Calculated properties

Bi2Te3 (bismuth(III) telluride) [No. 164] | r2SCAN+rVV10 | E_hull 0.0 meV atom⁻¹ | cohesive energy 2.79 eV atom⁻¹ | density 7.46 g/cm3 | formation enthalpy with spin-orbit coupling -0.186 eV atom⁻¹; vs measured: Bi2Te3 (R-3m): cohesive energy = 2.34 eV per atom (heats of formation), formation enthalpy = -77.4 kJ/mol (298 K); Bi2Te3 (tellurobismuthite, R-3m): density = 7.642 g/cm³ (natural mineral, Dahlonega)
Ca3TaNb2N6 [No. 12] | DFT-r2SCAN | magnitude of e²qQ/h at the Nb site 17.3 MHz | max. NQR freq. (Nb) 2.89 MHz
Y4GeSe2S [No. 10] | DFT-r2SCAN | Re εr at 633 nm wavelength 3.7 | dielectric loss factor ε″ at 633 nm wavelength 5.3
Ni2Pt3 [No. 83] | DFT-r2SCAN | net spin moment 0.6 μB per atom
ZrSi2 contact on Ge(111) | r2SCAN with HSE06 band edges | n-type Schottky barrier height 0.352 eV | p-type Schottky barrier height 0.301 eV
Cu2CdSiTe4 [No. 31] | r2SCAN+rVV10 | bulk modulus B0 56 GPa
ErMnFe4 [No. 216] | DFT-HSE06 | net spin moment 2.8 μB per atom
C8H7CuF3N4O4S [No. 9] | r2SCAN+rVV10 | F 2p orbital occupancy per atom 5.1 | barycentre of the filled part of the F 2p band referenced to the valence band edge Ev -6.60 eV
RbAm(CO3)2 [No. 15] | DFT-r2SCAN | E_hull 0.0 meV atom⁻¹ | cohesive energy 5.67 eV atom⁻¹ | density 5.20 g/cm3 | formation enthalpy with spin-orbit coupling -2.153 eV atom⁻¹
Ca2PdNiZn [Imm2] | DFT-r2SCAN | E_f -0.4 eV atom⁻¹
V5Sn [No. 65] | PET-OMat-S (machine-learned potential) | lowest optical phonon frequency at Γ (imaginary shown as negative) 118.6 cm-1
SrCuAgAs2 [P4/nmm] | DFT-r2SCAN | Re εr at 633 nm wavelength 7.1 | dielectric loss factor ε″ at 633 nm wavelength 2.9
SrMgNi8Sn4 [No. 97], Mössbauer signal from 119Sn nuclei | DFT-r2SCAN | δ(Sn) relative to CaSnO3 or SnO2 1.49 mm/s | quadrupole splitting ΔEQ of Sn -1.12 mm/s | Vzz at the Sn nucleus 12.9 ×10²¹ V/m² | ηQ(Sn) 0.57
FeAl2F9 [No. 164] | r2SCAN+U | valence-band separation Ev1 − Ev2 within the VBM spin channel 0.00 eV
Ga5As4Sb [No. 160], P = 3 GPa | PET-OMAD-S (machine-learned potential) | lowest optical phonon frequency at Γ (imaginary shown as negative) 36.44 cm-1
NaSb [P21/c] | r2SCAN+SOC (remark: The undoped crystal's own electrons and holes change the coefficient by 10 μV/K or more up to 10¹⁸ per cm³ at 600 K and up to 10¹⁹ at 900 K, and the second set's often at heavier doping and lower temperature too. Those values, of which some even have their sign reversed, hang on the gap, and on giving electrons and holes the same relaxation time. r2SCAN usually makes a gap too narrow. HSE06 gives these bands a gap of 0.89 eV) | S (undoped, 600 K) -237 μV K⁻¹ | S (undoped, 900 K) -166 μV K⁻¹
2H-tungsten(IV) selenide [No. 194], point defect H(i) | DFT-HSE06 (remark: shallow levels aren't counted) | highest stable charge state 1 e | minimum stable defect charge q 0 e
Ca2Os2Ge2C [C2/m] | HISS | lowest optical phonon frequency at Γ (imaginary shown as negative) 113.0 cm-1
NbNiAs(001) surface [No. 62], slab thickness = 10.8 Å | r2SCAN+rVV10 | E_surf 2.1 J m⁻²
Rb2Mo(O2)4 (rubidium tetraperoxomolybdate(VI)) [No. 14] | DFT-r2SCAN | theoretical Eg^dir 2.00 eV
Hg2Zn3Se3Te2 [No. 8] | DFT-HSE06 | average volume per atom 28 Å³ per atom
AgCuS [Pnma], N on S's site, in the growth that favours it most | r2SCAN with HSE06 band edges | formation energy (EF = Eg/2) 3.05 eV
Ba3SrNb2O9 [No. 194], electrons in the conduction band | HSE06+SOC | S at carrier concentration 1e+18 cm⁻³ and T = 600 K -740 μV K⁻¹ | S at carrier concentration 1e+19 cm⁻³ and T = 600 K -542 μV K⁻¹ | S at carrier concentration 1e+20 cm⁻³ and T = 600 K -346 μV K⁻¹ | S at carrier concentration 1e+21 cm⁻³ and T = 600 K -157 μV K⁻¹
TiNbW2Al12 [Pmmm], +1.5% uniaxial strain along [100] | DFT-PBEsol | average volume per atom 15 Å³ per atom